Crystal	Symmetry	Method	Result
Sr3SiO	Pnma	DFT (r2SCAN)	unit-cell volume 512.8 Å³; number of formula units Z 4
rhombohedral Ti4Cr2AlSn	No. 166	vdW-DF-C09	cell volume (hexagonal axes, Z = 3) 367.6 Å³; volume per atom 15.32 Å³
rhombohedral AuGaSeTe	No. 160	BLYP	cell volume V (hexagonal axes, Z = 3) 382.9 Å³; volume per atom 31.90 Å³
orthorhombic lutetium niobate (LuNbO4)	No. 35	r²SCAN+rVV10	volume of the conventional unit cell (Z = 2) 155.2 Å³; volume per atom 12.93 Å³